Simulation summary

BaZnSnSe4 in I-4 was studied in DFT (r2SCAN), where its formation energy equals -1.1 eV per atom.

FeMn in Pm-3m was studied in DFT (PBEsol), where its formation energy equals 0.1 eV per atom.

Within MS-PBEl, SeSnZn in P3m1 is found to have a formation energy of -0.1 eV per atom.

Nb$_{6}$NiRu$_{5}$ in C2/m was studied in DFT (r2SCAN), where its formation energy equals -0.2 eV per atom.

BGa$_{5}$La$_{6}$O$_{24}$Sc$_{4}$ in I-4c2 was studied in hybrid DFT (HSE06), where its formation energy equals -3.1 eV per atom.

Within r2SCAN+rVV10+SOC, Se$_{6}$SnTi$_{2}$ in P-3m1 is found to have a formation energy of -1.0 eV per atom.

MgAl2Se4 in Ama2 was studied in MACE-MPA-0 (machine-learned potential), where its formation energy equals -1.0 eV per atom.

AlNO$_{12}$Si$_{3}$Ti$_{3}$ in R3 was studied in DFT (r2SCAN), where its formation energy equals -3.0 eV per atom.

Within DFT (r2SCAN), O$_{3}$RhSr in I4/mcm is found to have a formation energy of -1.8 eV per atom.

Within DFT (r2SCAN), AsCsK$_{2}$O$_{4}$ in I-42m is found to have a formation energy of -1.9 eV per atom.

Ru2PtCuAl2 in Cmmm was studied in DFT (PBEsol), where its formation energy equals -0.5 eV per atom.

Nb4Pd3PtSi8 in I-42m was studied in DFT (PBEsol), where its formation energy equals -0.6 eV per atom.